DFT results

C12H11ClN2O [P21] by r2SCAN+rVV10 -> formation enthalpy -0.1 eV per atom
monoclinic Pb$_{2}$UTeO$_{8}$ [P2$_{1}$/c, monoclinic], for T = 600 K by r²SCAN -> κ$_{lat}$ (a axis) 1.3 W/m-K, b-axis lattice thermal conductivity 1.4 W/m-K, phonon thermal conductivity parallel to c 1.3 W/m-K
Cmcm ZrGe2(001) on Fm-3m Cu(100), fit 2 by r2SCAN+rVV10 -> ideal work of separation 2.63 J/m², shortest interatomic distance across the interface 2.34 angstrom, contact potential difference Φ(ZrGe$_{2}$) − Φ(Cu) -0.325 eV
CaZnSbF [P4/nmm], holes by HSE06 with spin–orbit coupling -> thermopower at 900 K for a doping level of 1e+18 cm⁻³ 313 uV/K, thermopower at 900 K for a doping level of 1e+19 cm⁻³ 487 uV/K, thermopower at 900 K for a doping level of 1e+20 cm⁻³ 304 uV/K, thermopower at 900 K for a doping level of 1e+21 cm⁻³ 119 uV/K
tetragonal Hf$_{3}$ZrAg$_{2}$ [P4mm, tetragonal] by r²SCAN -> ε$_{1}$ at 633 nm 2.1, optical dielectric constant (imaginary part, 633 nm) 20
B in place of Ge or Si at the interface of Si0.5Ge0.5 on Si(111), 1.95×10¹⁴ per cm² by HSE06 (remark: the alloy is an ordered stand-in) -> energy difference ΔE for Si-site substitution in bulk-like Si, measured from the main interface site 0.29 eV, ΔE vs. main interface site (Si site, Si$_{0.5}$Ge$_{0.5}$ atomic layer 1) 0.00 eV, energy difference ΔE (Si site in the 2nd Si$_{0.5}$Ge$_{0.5}$ atomic plane minus main interfacial site) 0.00 eV, energy for Si-site substitution in the Si$_{0.5}$Ge$_{0.5}$ interior with respect to the main interfacial site -0.07 eV
Nb3CrB7 [Cmcm], (113) surface, ending in B over NbCrB4 by r²SCAN -> directionally averaged tensile surface stress 3.7 N/m
hexagonal TiRuC [P-62m, hexagonal] by r²SCAN -> interband imaginary permittivity ε″ at 0.5 eV 20, interband imaginary permittivity ε″ at 0.75 eV 19, interband imaginary permittivity ε″ at 1 eV 29, interband imaginary permittivity ε″ at 1.25 eV 19, interband imaginary permittivity ε″ at 1.5 eV 21, interband imaginary permittivity ε″ at 2 eV 26
type III KGdP$_{4}$O$_{12}$, Gd-155 Moessbauer spectrometry by r²SCAN -> Gd isomer shift relative to the SmPd$_{3}$ source 0.62 mm/s, e²qQ for Gd 2.08 mm/s, V$_{zz}$(Gd) 4.72 ×10²¹ V/m², (V$_{xx}$ − V$_{yy}$)/V$_{zz}$ at the Gd site 0.73
monoclinic Sn(BF$_{4}$)F [Cc, monoclinic] by r2SCAN+rVV10 and r2SCAN -> maximum effective transverse piezoelectric coefficient e$_{31}$,f 0.48 C m⁻², maximum energy harvesting figure of merit 2.6 GPa
ζ-Cu$_{10}$Sn$_{3}$ [P6$_{3}$/m, hexagonal], (10-10) face, outermost layer 2 Cu, subsurface Cu$_{5}$Sn by r²SCAN -> electron work function 4.7 eV
rhombohedral BiZnIn$_{2}$O$_{6}$ [R3, rhombohedral] by r²SCAN -> electron effective mass 1.40 m_e